crystal & symmetry & functional & remark & result \\
\hline
Ta$_{2}$Mo & C2/m, no. 12 & DFT (PBEsol) & doubtful: it relaxed to a cell whose proportions differ from the given one's by over 8% & cell volume V (Z = 2) 100.5 Å³; volume per atom 16.75 Å³ \\
ordered PtS$_{0.75}$Se$_{1.25}$ & P3m1, no. 156 & rVV10 & - & cell volume (12 atoms) 248.4 Å³ \\
polar orthorhombic zirconia & - & DFT (r2SCAN) & - & conventional cell volume (Z = 4) 136.9 Å³ \\
Ru4GeSi3 & R3 & MACE-MPA-0 (machine-learned potential) & - & unit-cell volume (hexagonal axes) 325.4 Å³; number of atoms in the cell 24; volume per atom 13.56 Å³ \\
CsCl-type ruthenium monosilicide & - & revPBE & - & unit cell volume 25.68 Å³; number of formula units Z 1 \\
Ga$_{4}$Sb$_{3}$P & P-43m, no. 215 & DFT (PBE) & - & unit cell volume 220.0 Å³; number of formula units Z 1 \\
SnGe$_{3}$Si$_{2}$N$_{8}$ & Pm, no. 6 & DFT (PBEsol) & - & conventional cell volume (14 atoms) 172.2 Å³; volume per atom 12.30 Å³ \\
BaCaN$_{4}$ & C2, no. 5 & DFT (PBEsol) & - & unit cell volume 180.5 Å³; number of formula units Z 2; volume per atom 15.04 Å³ \\
Mo$_{2}$IrCo & P4/mmm, no. 123 & DFT (r2SCAN) & - & conventional cell volume 55.30 Å³; number of formula units Z 1 \\
Ni$_{24}$OsSi$_{7}$ & Pm-3m, no. 221 & DFT (r2SCAN) & - & cell volume V 337.9 Å³; number of atoms in the cell 32 \\
Pt3Au & Pm-3m & DFT (r2SCAN) & - & unit-cell volume (Z = 1) 63.16 Å³; volume per atom 15.79 Å³ \\
Sr$_{9}$Lu$_{2}$Bi$_{2}$Se$_{9}$ & C2/m, no. 12 & DFT (r2SCAN) & - & conventional cell volume (Z = 2) 1352 Å³; volume per atom 30.72 Å³ \\